Simulation summary

* Ag2PdO2 (C2/m): r²SCAN + spin-orbit coupling SOC-induced valence-band spin splitting 0.00 meV, VB spin-splitting coefficient α 0.00 eV Å, CB spin splitting 0.00 meV, conduction-band spin-splitting coefficient α 0.00 eV Å